Simulation summary

- monoclinic Lu4Te3S3 (No. 6): PBEsol (remark: doubtful) static permittivity 18
- orthorhombic Zr2TiPt3GeSi2 (No. 44), +2.25% [010]/[001] shear strain: PBEsol static permittivity 22
- orthorhombic Ca2CdAsSb (No. 36), lattice parameters set to Ca2MgAsSb values: PBEsol (remark: doubtful) static permittivity 19
- Cs2SnCl4Br2 (C2/m): r2SCAN static permittivity 6
- triclinic BaMo(BO3)2 (No. 2): r²SCAN+U and HSE06 static permittivity 12
- orthorhombic NaH6PO6 (No. 19), at a pressure of 2.5 GPa: PBEsol static permittivity 7
- tetragonal Al5P4Sb (No. 82): PBEsol static permittivity 11
- Ca5As3F (I4/mcm): r2SCAN static permittivity 25
- rhombohedral TaTe2H (No. 160): LDA static permittivity 14
- tetragonal Cs4TlCl5 (No. 79), [100] axis strained uniaxially by -2.4%: PBEsol static permittivity 8
- monoclinic Sc2Te3 (No. 11): r²SCAN and r²SCAN+rVV10 static permittivity 19
- YIn3S6 (P21/m): r2SCAN static permittivity 20